r²SCAN+rVV10 with HSE06 band edges gives Ag (111) on top of CsAgO (101) (remark: this method failed a lab check: a barrier's change between two metals on one substrate) an electron injection barrier of 0.593 eV and a hole injection barrier of 2.14 eV.
r²SCAN+rVV10 gives CsSmSiS4 (P212121) (calculated at 300 K) a 3rd-order/2nd-order force ratio in percent for thermal displacements with classical statistics of 17, a percentage contribution of four-phonon processes to the scattering of heat-carrying phonons of 9 and a coherence contribution to lattice thermal conductivity in percent of 10.
DFT (r2SCAN) gives CaIn2HfO6 (R3) a Pugh's ductility index (B/G) of 2.51, a longitudinal wave speed cL of 5.94 km s⁻¹, a transverse acoustic velocity of 3.03 km s⁻¹, an average speed of sound of 3.40 km s⁻¹, a Debye temp. of 429 K and a minimum lattice thermal conductivity of 1.2 W/m-K.
DFT (r2SCAN) gives LiRa2ReO6 (Fm-3m) a ΔHf of -2.50 eV atom⁻¹.
hybrid DFT (HSE06) gives chrysoberyl (beryllium aluminate) a minimum vertical separation between the two lowest conduction bands near the CBM (HSE06, up to 5 eV) of 1.72 eV.
DFT (r2SCAN) gives orthorhombic niobium oxyphosphate (Pnma) an E_hull of 0.0 meV atom⁻¹, an E_coh per atom of 6.12 eV atom⁻¹ and a density of 3.31 g/cm3.
hybrid DFT (HSE06) gives F on O's site in amorphous Al3O3N (mean over sites, Fermi level at the valence band's top, against F2 molecules and O2 molecules) (remark: this method failed its lab check in oxides; a learned potential made the glass) a formation energy of the +1 charge state of -2.19 eV and a formation energy of the 0 charge state of 2.14 eV.
r²SCAN+U gives Mn2SnF6 (P-31m) an n-type DOS effective mass of 0.72 mₑ, a conduction band effective density of states Nc at 300 K of 1.5e+19 per cm³, a separation between the lowest conduction band and the next one of the same spin of 1.12 eV, a hole effective mass of 7.1 mₑ, a hole DOS mass mdh of 7.0 mₑ and a VB effective density of states at 300 K of 4.6e+20 per cm³.
r²SCAN+rVV10 predicts that Y3ZnTe2 (Immm) has an avg. Im ε_inter for λ from 800 to 2500 nm of 20.
DFT (r2SCAN) gives Cr7N (P4/nmm) a site magnetic moment (max.) of 2.53 μB, a Js of 0.00 T and an absolute spin polarisation at the Fermi level of 0.00 %.
r²SCAN+U+rVV10 gives Cu2PuBr6 (P21/c) a total magnetic moment per atom of 0.44 μB/atom.
r²SCAN+rVV10 predicts that ZnTiSb2O6 (R3) has a ΔHf of -2.02 eV atom⁻¹.
DFT (r2SCAN) predicts that Ti2TaZn6 (P6/mmm) has a resistivity–mean free path product along the worst axis of 34.8 ×10⁻¹⁶ Ω m².
HSE06 + spin-orbit coupling gives electrons in Li3LaBi2 (P-3m1) a Seebeck coefficient (1e+18 cm⁻³ doping, 900 K) of -11 uV/K, a Seebeck coefficient (1e+19 cm⁻³ doping, 900 K) of -15 uV/K, a Seebeck coefficient (1e+20 cm⁻³ doping, 900 K) of -50 uV/K and a Seebeck coefficient (1e+21 cm⁻³ doping, 900 K) of -98 uV/K.
DFT (r2SCAN) gives Mo3Si deposited on AlGaAs2 (001) an interface energy of 1.40 J m⁻².
r²SCAN+rVV10 with HSE06 band edges predicts that ThGe (100) on top of ferroelectric orthorhombic HfO2 (100) (remark: this method failed a lab check: a barrier's change between two metals on one substrate) has an electron injection barrier of 1.57 eV and a hole injection barrier of 4.47 eV.